DFT results

r2SCAN predicts that Ba8Rh7 [Pm-3m, No. 221] has a D_calc of 7.14 g/cm³, an E_coh per atom of 3.60 eV atom⁻¹ and a D(E_F) of 0.704 per eV per atom.
PBEsol predicts that Ni2B [I4/mcm] has a resistivity ρ at 300 K of 8 μΩ·cm. When Ni2B (I4/mcm) is measured, the resistivity is 14 μΩ cm (298 K).
r2SCAN+U predicts that Ba2BiCoO6 [C2, No. 5] has a D_calc of 7.06 g/cm³ and an energy relative to competing phases of 70 meV atom⁻¹.
WC gives Ta2VNbO10 [Amm2, No. 38] an atomic volume of 16 Å3/atom.